DFT results

GaHfIrRu (space group #216) was studied in r²SCAN, where its rms vibrational amplitude of hafnium along a single axis at T = 0 K equals 0.027 Å, its rms vibrational amplitude of ruthenium along a single axis at T = 0 K equals 0.031 Å, its rms vibrational amplitude of iridium along a single axis at T = 0 K equals 0.027 Å and its rms vibrational amplitude of gallium along a single axis at T = 0 K equals 0.039 Å.
GdAuAs2 (space group Pnma) was studied in r²SCAN, where its C44 equals 65.0 GPa, its C55 equals 35.4 GPa and its C66 equals 36.4 GPa.